Simulation summary

* Ba4Hf3S10 in I4/mmm, p-type carriers: r2SCAN with spin–orbit coupling (remark: The undoped crystal's own electrons and holes change the coefficient by 10 μV/K or more up to 10¹⁹ per cm³ at 900 K, and the second set's often at heavier doping and lower temperature too. Those values hang on the gap, and on giving electrons and holes the same relaxation time. r2SCAN usually makes a gap too narrow. HSE06 gives these bands a gap of 1.43 eV) Seebeck coefficient at 600 K (doping 1e+18 per cm³) 737 μV/K, Seebeck coefficient at 600 K (doping 1e+19 per cm³) 540 μV/K, Seebeck coefficient at 600 K (doping 1e+20 per cm³) 343 μV/K, Seebeck coefficient at 600 K (doping 1e+21 per cm³) 149 μV/K
* AgBF4 in Pnma, free carriers (electrons): HSE06 with spin–orbit coupling Seebeck coefficient at 600 K (doping 1e+18 per cm³) -522 μV/K, Seebeck coefficient at 600 K (doping 1e+19 per cm³) -326 μV/K, Seebeck coefficient at 600 K (doping 1e+20 per cm³) -145 μV/K
* BaCu2Se2 in I4/mmm, free carriers (electrons): r2SCAN with spin–orbit coupling (remark: The undoped crystal's own electrons and holes change the coefficient by 10 μV/K or more up to 10¹⁸ per cm³ at 600 K and up to 10¹⁹ at 900 K, and the second set's often at heavier doping and lower temperature too. Those values hang on the gap, and on giving electrons and holes the same relaxation time. r2SCAN usually makes a gap too narrow. HSE06 gives these bands a gap of 1.16 eV) Seebeck coefficient at 600 K (doping 1e+18 per cm³) -505 μV/K, Seebeck coefficient at 600 K (doping 1e+19 per cm³) -328 μV/K, Seebeck coefficient at 600 K (doping 1e+20 per cm³) -150 μV/K, Seebeck coefficient at 600 K (doping 1e+21 per cm³) -45 μV/K
* Ag2SiO3 in P212121, free carriers (electrons): HSE06 with spin–orbit coupling Seebeck coefficient at 600 K (doping 1e+18 per cm³) -490 μV/K, Seebeck coefficient at 600 K (doping 1e+19 per cm³) -294 μV/K, Seebeck coefficient at 600 K (doping 1e+20 per cm³) -121 μV/K
* CrB-type SrGe in Cmcm, electrons: r2SCAN with spin–orbit coupling (remark: The undoped crystal's own electrons and holes change the coefficient by 10 μV/K or more up to 10²¹ per cm³ at 300 K, up to 10²¹ at 600 K and up to 10²¹ at 900 K, and the second set's often at heavier doping and lower temperature too. Those values hang on the overlap, and on giving electrons and holes the same relaxation time. r2SCAN can close a real gap) Seebeck coefficient at 600 K (doping 1e+18 per cm³) -8 μV/K, Seebeck coefficient at 600 K (doping 1e+19 per cm³) -8 μV/K, Seebeck coefficient at 600 K (doping 1e+20 per cm³) -9 μV/K, Seebeck coefficient at 600 K (doping 1e+21 per cm³) -13 μV/K
* ScSbO4 in Cmmm, p-type carriers: HSE06 with spin–orbit coupling Seebeck coefficient at 600 K (doping 1e+18 per cm³) 654 μV/K, Seebeck coefficient at 600 K (doping 1e+19 per cm³) 456 μV/K, Seebeck coefficient at 600 K (doping 1e+20 per cm³) 262 μV/K, Seebeck coefficient at 600 K (doping 1e+21 per cm³) 102 μV/K
* InSbTe2 in R3m, p-type carriers: HSE06 with spin–orbit coupling Seebeck coefficient at 600 K (doping 1e+18 per cm³) 10 μV/K, Seebeck coefficient at 600 K (doping 1e+19 per cm³) 24 μV/K, Seebeck coefficient at 600 K (doping 1e+20 per cm³) 105 μV/K, Seebeck coefficient at 600 K (doping 1e+21 per cm³) 51 μV/K
* half-Heusler TaFeSb in F-43m, free carriers (electrons): HSE06 with spin–orbit coupling Seebeck coefficient at 600 K (doping 1e+18 per cm³) -567 μV/K, Seebeck coefficient at 600 K (doping 1e+19 per cm³) -370 μV/K, Seebeck coefficient at 600 K (doping 1e+20 per cm³) -185 μV/K, Seebeck coefficient at 600 K (doping 1e+21 per cm³) -88 μV/K
* GaAl2N3 in Cm, holes: HSE06 with spin–orbit coupling Seebeck coefficient at 600 K (doping 1e+18 per cm³) 748 μV/K, Seebeck coefficient at 600 K (doping 1e+19 per cm³) 550 μV/K, Seebeck coefficient at 600 K (doping 1e+20 per cm³) 353 μV/K, Seebeck coefficient at 600 K (doping 1e+21 per cm³) 170 μV/K
* Cs2BeF4 in Pnma, electrons: HSE06 with spin–orbit coupling Seebeck coefficient at 600 K (doping 1e+18 per cm³) -482 μV/K, Seebeck coefficient at 600 K (doping 1e+19 per cm³) -287 μV/K, Seebeck coefficient at 600 K (doping 1e+20 per cm³) -116 μV/K
* Te3Se4 in C2/m, p-type carriers: HSE06 with spin–orbit coupling Seebeck coefficient at 600 K (doping 1e+18 per cm³) 3 μV/K, Seebeck coefficient at 600 K (doping 1e+19 per cm³) 3 μV/K, Seebeck coefficient at 600 K (doping 1e+20 per cm³) 2 μV/K, Seebeck coefficient at 600 K (doping 1e+21 per cm³) -6 μV/K
* Ag3NSeO3 in R3c, p-type carriers: r2SCAN with spin–orbit coupling (remark: The undoped crystal's own electrons and holes change the coefficient by 10 μV/K or more up to 10¹⁹ per cm³ at 900 K, and the second set's often at heavier doping and lower temperature too. Those values, of which some even have their sign reversed, hang on the gap, and on giving electrons and holes the same relaxation time. r2SCAN usually makes a gap too narrow. HSE06 gives these bands a gap of 1.84 eV) Seebeck coefficient at 600 K (doping 1e+18 per cm³) 774 μV/K, Seebeck coefficient at 600 K (doping 1e+19 per cm³) 583 μV/K, Seebeck coefficient at 600 K (doping 1e+20 per cm³) 384 μV/K, Seebeck coefficient at 600 K (doping 1e+21 per cm³) 186 μV/K
* BaPdF4 in I4/mcm, electrons: r2SCAN with spin–orbit coupling Seebeck coefficient at 600 K (doping 1e+18 per cm³) -735 μV/K, Seebeck coefficient at 600 K (doping 1e+19 per cm³) -537 μV/K, Seebeck coefficient at 600 K (doping 1e+20 per cm³) -340 μV/K, Seebeck coefficient at 600 K (doping 1e+21 per cm³) -152 μV/K
* SrSiN2 in P21/c, free carriers (electrons): HSE06 with spin–orbit coupling Seebeck coefficient at 600 K (doping 1e+18 per cm³) -493 μV/K, Seebeck coefficient at 600 K (doping 1e+19 per cm³) -300 μV/K, Seebeck coefficient at 600 K (doping 1e+20 per cm³) -147 μV/K, Seebeck coefficient at 600 K (doping 1e+21 per cm³) -81 μV/K
* Tl2HgSnTe4 in I-42m, p-type carriers: HSE06 with spin–orbit coupling Seebeck coefficient at 600 K (doping 1e+18 per cm³) 109 μV/K, Seebeck coefficient at 600 K (doping 1e+19 per cm³) 281 μV/K, Seebeck coefficient at 600 K (doping 1e+20 per cm³) 118 μV/K, Seebeck coefficient at 600 K (doping 1e+21 per cm³) 57 μV/K
* BeO in F-43m, electrons: HSE06 with spin–orbit coupling Seebeck coefficient at 600 K (doping 1e+18 per cm³) -582 μV/K, Seebeck coefficient at 600 K (doping 1e+19 per cm³) -385 μV/K, Seebeck coefficient at 600 K (doping 1e+20 per cm³) -196 μV/K, Seebeck coefficient at 600 K (doping 1e+21 per cm³) -59 μV/K